Formula & Space group & Theory & Remark & Result \\
\hline
BeAs2 & P21/c & HSE06+SOC & - & intrinsic conductivity per unit relaxation time (σ/τ) at T = 900 K 0.0027 ×10¹⁸ per Ω m s \\
monoclinic CdZn$_2$O$_3$ & Cc & r²SCAN+SOC & The undoped crystal's own electrons and holes change the coefficient by 10 μV/K or more up to 10¹⁸ per cm³ at 600 K and up to 10¹⁹ at 900 K, and the second set's often at heavier doping and lower temperature too. Those values, of which some even have their sign reversed, hang on the gap, and on giving electrons and holes the same relaxation time. r2SCAN usually makes a gap too narrow. HSE06 gives these bands a gap of 1.72 eV & σ$_3$/τ (undoped, 300 K) 4.5e-05 ×10¹⁸ per Ω m s; σ$_3$/τ (undoped, 600 K) 0.031 ×10¹⁸ per Ω m s; σ$_3$/τ (undoped, 900 K) 0.34 ×10¹⁸ per Ω m s \\